Q: What does DD-RSH-CAM with spin-orbit coupling give for tetragonal Zn5SeS4 in I-4, tetragonal?
A: The calculated band gap E_g is 3.83 eV.

Q: What does DFT-PBEsol give for CeRuAsO in P4/nmm (remark: without LO-TO splitting)?
A: The highest phonon wavenumber at q = 0 (without LO–TO splitting) is 391 cm^-1.

Q: What does r2SCAN+rVV10 give for cubic Cs2TcI6 in Fm-3m, cubic?
A: The Tc-site μ_spin magnitude (incl. SOC) is 2.35 Bohr magnetons.

Task: estimate the DFT-r2SCAN result for monoclinic Sc4CoAu in C2/c, monoclinic.
Answer: elastic modulus c46 -2.0 GPa

Q: What does r2SCAN+rVV10 give for trigonal AlSiAsSe in P3m1, trigonal?
A: The dE_g/dP is -320 meV/GPa, the calculated V(dE_g/dV) is 7.82 eV, the calculated dE_g^dir/d ln V is 2.84 eV and the bulk modulus under hydrostatic loading is 24.5 GPa.

Task: estimate the DFT-r2SCAN result for Nd3Ag4Sn4 in Immm.
Answer: incompressibility 78 GPa

Task: estimate the DFT-r2SCAN result for orthorhombic Y3MgIr2PtZn2 in Amm2, orthorhombic.
Answer: elastic modulus c44 35.5 GPa, elastic modulus c55 50.0 GPa and elastic modulus c66 50.6 GPa

Q: What does DFT-r2SCAN give for monoclinic BaLaAgO3 in P21/m, monoclinic?
A: The average vibrational frequency of the silver atoms is 102 cm^-1, the average vibrational frequency of the barium atoms is 95 cm^-1, the average vibrational frequency of the lanthanum atoms is 130 cm^-1 and the average vibrational frequency of the oxygen atoms is 330 cm^-1.

Q: What does DFT (LDA) give for triclinic C2H8ClNOGe in P-1, triclinic (pressurized to 1.5 GPa)?
A: The calculated minimum direct energy gap is 3.821 eV.

Q: What does r2SCAN+rVV10 give for Fr2NaEuCl6 in Fm-3m?
A: The E_f is -2.36 eV per atom.

Q: What does r2SCAN+U give for a (11-1) slab of monoclinic Na2Mn(SO4)2 in C2/c, monoclinic (top layer Na, then O, O and SO2)?
A: The outward relaxation of surface Na atoms relative to the slab center is -0.89 Å.

Task: estimate the r2SCAN+rVV10 result for the (11-2) surface of Hg8In in C2/m (remark: perhaps lowered by a distortion).
Answer: surface formation energy 0.48 J/m^2

Q: What does r2SCAN with HSE06 band edges give for PtGe2 on AlGaAs2(110) (remark: this method failed a lab check: a barrier's change between two contacts on one III–V crystal; this method failed a lab check: a barrier's change between two nitrides or other such compounds on Si or Ge)?
A: The n-type Schottky barrier is 1.27 eV and the p-type Schottky barrier is 0.47 eV.

Task: estimate the r2SCAN+rVV10 result for monoclinic Au3(AsF6)2F6 in P21/c, monoclinic.
Answer: Au 5d orbital occupancy per atom 8.8, occupied Au 5d band center relative to the valence band maximum -2.83 eV, As 4s orbital occupancy per atom 0.6, occupied As 4s band center relative to the valence band maximum -10.07 eV, As 4p orbital occupancy per atom 0.9 and occupied As 4p band center relative to the valence band maximum -6.16 eV

Task: estimate the r2SCAN+rVV10 and r2SCAN result for orthorhombic InAl4Sb5 in Imm2, orthorhombic (remark: signs depend on the cell's orientation).
Answer: piezoelectric charge constant (d15) 2.4 pC/N, piezoelectric charge constant (d24) -1.9 pC/N, piezoelectric charge constant (d31) 1.0 pC/N, piezoelectric charge constant (d32) -1.1 pC/N and piezoelectric charge constant (d33) 0.1 pC/N

Q: What does DFT-r2SCAN give for monoclinic BiMg2O4 in C2/m, monoclinic?
A: The 450 nm reflectance is 15 %, the 550 nm reflectance is 16 %, the 633 nm reflectance is 12 % and the 650 nm reflectance is 11 %.

Q: What does r2SCAN+rVV10 give for triclinic LiBeBO3 in P-1, triclinic?
A: The incompressibility is 108 GPa.

Q: What does r2SCAN+rVV10 give for monoclinic Ba7SrAu3 in Cm, monoclinic?
A: The magnetization is 0.012 T and the spin polarization P at the Fermi energy is 3 %.

Task: estimate the DFT-r2SCAN result for triclinic BaBe5P4 in P-1, triclinic.
Answer: formation energy with respect to competing phases 35 meV atom⁻¹

Task: estimate the r2SCAN+rVV10 result for trigonal InGaTe in P3m1, trigonal.
Answer: unscreened free-carrier plasma energy ħω_p 5.22 eV, smallest principal Drude plasma energy ħω_p 4.97 eV, lowest bulk plasmon energy 13.91 eV, plasmonic quality factor −ε_1/ε_2 at 633 nm 0.34, solar absorptivity of the opaque material 35 % and fraction of daylight transmitted by a 10-nm-thick film 12 %

Q: What does r2SCAN+U give for Tl2PbNpI8 in P2/m?
A: The energy above the hull (EAH) is 60 meV atom⁻¹ and the crystal density is 5.42 g/cm³.

Q: What does HSE06 + spin-orbit coupling give for hole carriers in orthorhombic bismuth oxide (Bi2O3) in Pbcn, orthorhombic?
A: The thermopower at 600 K for a doping level of 1e+18 cm⁻³ is 709 μV K⁻¹, the thermopower at 600 K for a doping level of 1e+19 cm⁻³ is 511 μV K⁻¹, the thermopower at 600 K for a doping level of 1e+20 cm⁻³ is 314 μV K⁻¹ and the thermopower at 600 K for a doping level of 1e+21 cm⁻³ is 125 μV K⁻¹.

Q: What does DFT-r2SCAN give for monoclinic NaClO4·H2O in C2/c, monoclinic?
A: The average vibrational frequency of the sodium atoms is 183 cm^-1, the average vibrational frequency of the hydrogen atoms is 1681 cm^-1, the average vibrational frequency of the chlorine atoms is 653 cm^-1 and the average vibrational frequency of the oxygen atoms is 455 cm^-1.

Q: What does DFT-r2SCAN give for a neutral sulfur-site vacancy (site 2 of 7) in a sheet of Hf4S7Se (calculated in a cell of 36 atoms)?
A: The work function φ is 4.86 eV.

Q: What does r2SCAN+rVV10 with HSE06 band edges give for a film of cubic LiZn(100) on rhombohedral BaSiF6(10-10) (remark: this method failed a lab check: a barrier's change between two metals on one substrate)?
A: The n-type Schottky barrier is 2.45 eV and the p-type Schottky barrier is 7.86 eV.

Q: What does DFT-r2SCAN give for orthorhombic CrCo5Pt6 in Immm, orthorhombic?
A: The magnetic moment on the chromium atom is -3.01 Bohr magnetons.

Task: estimate the r2SCAN+rVV10 result for Fd-3m Ge(110) on F-43m BP(110).
Answer: work of separation 2.16 J/m^2, shortest interatomic distance across the interface 2.05 Å and potential step due to the interface dipole -0.602 eV

Q: What does r2SCAN+rVV10 give for NbSiTe in P4/nmm?
A: The calculated band gap with SOC is 0.00 eV.

Q: What does r2SCAN+rVV10 give for MgSe in I4/m?
A: The electric field gradient (EFG) V_zz at magnesium nuclei is 0.92 ×10²¹ V/m², the Mg quadrupolar asymmetry parameter η_Q is 0.42, the Mg quadrupolar coupling magnitude is 4.40 MHz, the highest zero-field quadrupole resonance frequency of the Mg nuclei is 1.28 MHz, the electric field gradient (EFG) V_zz at selenium nuclei is -3.26 ×10²¹ V/m² and the Se quadrupolar asymmetry parameter η_Q is 0.99.

Task: estimate the DFT-r2SCAN result for tetragonal vanadium disulfide (VS2) in I4/m, tetragonal.
Answer: magnetic moment 0.33 μ_B/atom

Q: What does r2SCAN+rVV10 give for alpha-SnS in Pnma?
A: The elastic modulus c11 is 33.3 GPa, the elastic modulus c12 is 28.8 GPa, the elastic modulus c13 is 14.6 GPa, the elastic modulus c22 is 79.7 GPa, the elastic modulus c23 is 25.4 GPa and the elastic modulus c33 is 84.1 GPa.

Task: estimate the GW (G₀W₀@r2SCAN) result for monoclinic gold(III) chloride (AuCl3) in P21/c, monoclinic (pressurized to 4 GPa).
Answer: calculated minimum direct energy gap 2.863 eV